Formula	Symmetry	Functional	Result
Lu2MoO5	Pnma, No. 62	r²SCAN	magnetic moment 0.00 μB/atom
Co2FeF6	C2/m	r2SCAN+U	G 30.6 GPa; elastic modulus 83.3 GPa; Poisson ratio 0.36; theoretical density 4.53 g/cm³; bulk modulus of elasticity 95.3 GPa; elastic anisotropy (universal index) 0.86